Calculated properties

rock-salt TiN (Fm-3m) was studied in rev-vdW-DF2, where its volume of the unit cell (Z = 4) equals 75.73 Å³.

Within SevenNet-l3i5 (machine-learned potential), NbHf3CN3 (Pm-3m) is found to have a unit cell volume (8 atoms) of 93.46 Å³ and a volume per atom of 11.68 Å³.

SiSSe (Pm) was studied in LDA, where its unit-cell volume (Z = 2) equals 130.0 Å³.

Within r2SCAN, TiNi2Sb (Fm-3m) is found to have a volume of the unit cell of 223.8 Å³ and a number of formula units Z of 4.

Zr2Au2In (P42/mnm) was studied in MACE-MPA-0 (machine-learned potential), where its unit cell volume (Z = 4) equals 417.4 Å³.

Within PBEsol, ZnCd2MgTe4 (Pmm2) is found to have a unit cell volume of 258.4 Å³ and a number of formula units Z of 1.

rutile NbO2 (P42/mnm) was studied in r2SCAN+rVV10, where its cell volume V equals 70.24 Å³, its number of formula units Z equals 2 and its volume per atom equals 11.71 Å³.

Fe3YLi2Te6 (P-31m) was studied in r2SCAN, where its conventional cell volume (12 atoms) equals 297.1 Å³ and its volume per atom equals 24.76 Å³.